formula & symmetry & method & electrons per atom (filled shells, La 5d) & band centre from the Fermi level (filled shells, La 5d) [eV] & electrons per atom (filled shells, La 4f) & band centre from the Fermi level (filled shells, La 4f) [eV] & electrons per atom (filled shells, Ni 3d) & band centre from the Fermi level (filled shells, Ni 3d) [eV] \\
\hline
LaNiCu2Zn & Imm2 & r2SCAN & 2.5 & -2.46 & 0.2 & -1.81 & 9.0 & -1.69 \\